Calculated properties

Task: estimate the PBEsol+DMFT result for La4PdPt3P2As2O4 [Fmm2].
Answer: coefficient of the T-linear term in the electronic heat capacity 11.86 mJ/(mol K²)

Task: estimate the DFT-r2SCAN result for trigonal Sr₃Pd₆Bi₂Sb [P3̄m1, No. 164].
Answer: E_hull 57 meV/atom, cohesive energy per atom 3.77 eV per atom, density of states at the Fermi level 0.34 per eV per atom, bare linear specific-heat coefficient γ_b 9.7 mJ/(mol K²), ρ 8.30 g/cm3 and formation energy with SOC -0.669 eV per atom

Task: estimate the PBEsol+DMFT result for orthorhombic MoCoGe [Pnma, No. 62].
Answer: coefficient of the T-linear term in the electronic heat capacity 7.020 mJ/(mol K²)

Q: What does PBEsol+DMFT give for rhombohedral ordered Zr₁.₅Ti₁.₅Ir [R32, No. 155]?
A: The coefficient of the T-linear term in the electronic heat capacity is 13.016 mJ/(mol K²).

Q: What does PBEsol+DMFT give for the (110) surface of Co4Pt [I4/m] (8.0 Å film)?
A: The coefficient of the T-linear term in the electronic heat capacity is 126.55 mJ/(mol K²).

Q: What does PBEsol+DMFT give for a (001) slab of monoclinic CrRu₂ [C2/m, No. 12] (slab thickness = 6.0 Å)?
A: The coefficient of the T-linear term in the electronic heat capacity is 27.120 mJ/(mol K²).

Task: estimate the DFT-r2SCAN result for tetragonal YIr₂PdB [P4/mmm, No. 123].
Answer: E_hull 53 meV/atom, cohesive energy per atom 6.47 eV per atom, density of states at the Fermi level 0.15 per eV per atom, bare linear specific-heat coefficient γ_b 1.80 mJ/(mol K²), ρ 13.02 g/cm3 and formation energy with SOC -0.711 eV per atom

Task: estimate the PBEsol+DMFT result for monoclinic CoNb₂Se₆ [C2/m, No. 12].
Answer: coefficient of the T-linear term in the electronic heat capacity 31.194 mJ/(mol K²)

Q: What does DFT-r2SCAN give for orthorhombic CaHfNi₂Al₄ [Amm2, No. 38]?
A: The E_hull is 61 meV/atom, the cohesive energy per atom is 4.53 eV per atom, the density of states at the Fermi level is 0.45 per eV per atom, the bare linear specific-heat coefficient γ_b is 8.40 mJ/(mol K²), the ρ is 5.58 g/cm3 and the formation energy with SOC is -0.516 eV per atom.

Task: estimate the DFT-r2SCAN result for cubic V₆AlGe [Pm3̄, No. 200].
Answer: E_hull 53 meV/atom, cohesive energy per atom 4.72 eV per atom, density of states at the Fermi level 1.09 per eV per atom, bare linear specific-heat coefficient γ_b 20.56 mJ/(mol K²) and ρ 6.24 g/cm3

Q: What does DFT-r2SCAN give for monoclinic Hf₂Bi [C2/m, No. 12]?
A: The E_hull is 0.0 meV/atom, the cohesive energy per atom is 5.21 eV per atom, the density of states at the Fermi level is 0.39 per eV per atom, the bare linear specific-heat coefficient γ_b is 2.79 mJ/(mol K²), the ρ is 13.34 g/cm3 and the formation energy with SOC is -0.188 eV per atom.

Q: What does DFT-r2SCAN give for rhombohedral LaPd₄ZnAl₂ [R3̄m, No. 166]?
A: The E_hull is 42 meV/atom, the cohesive energy per atom is 4.44 eV per atom, the density of states at the Fermi level is 0.42 per eV per atom, the bare linear specific-heat coefficient γ_b is 8.00 mJ/(mol K²) and the ρ is 8.08 g/cm3.